formula, symmetry, functional, result
CuAlCr4S8, F-43m, MACE-MPA-0 (machine-learned potential), volume of the conventional unit cell (56 atoms) 986.4 Å³; volume per atom 17.61 Å³
ZnPbSn4N2, P-6m2, optB88-vdW, volume of the conventional unit cell 180.7 Å³; number of formula units Z 1
Mg3Y4Ag, "P4/mmm, No. 123", DFT (PBEsol), volume of the conventional unit cell 203.8 Å³; number of formula units Z 1
La2Pt4AlSi3, "P-4m2, No. 115", r2SCAN meta-GGA, volume of the conventional unit cell 185.4 Å³; number of formula units Z 1; volume per atom 18.54 Å³
FeP3, "Im-3, No. 204", r2SCAN meta-GGA, volume of the conventional unit cell (Z = 8) 471.4 Å³; volume per atom 14.73 Å³
SnGe3O8, "Immm, No. 71", r²SCAN0, volume of the conventional unit cell 233.7 Å³; number of formula units Z 2
Y2Sc3InN6, "Cm, No. 8", DFT (PBE), volume of the conventional unit cell 307.9 Å³; number of atoms in the cell 24
BeHgS2, "Pmn21, No. 31", PET-OMat-S (machine-learned potential), volume of the conventional unit cell (Z = 2) 157.4 Å³
ZrWSn2Se8, C2/m, DFT (PBEsol), volume of the conventional unit cell 609.5 Å³; number of formula units Z 2; volume per atom 25.40 Å³
Ag2BaGeSe4, "I222, No. 23", r2SCAN meta-GGA, volume of the conventional unit cell (Z = 2) 434.1 Å³
caesium arsenide, "P63/mmc, No. 194", r²SCAN+rVV10, volume of the conventional unit cell 374.2 Å³; number of atoms in the cell 8
Mo5B3, "I4/mcm, No. 140", r2SCAN meta-GGA, volume of the conventional unit cell (32 atoms) 375.7 Å³; volume per atom 11.74 Å³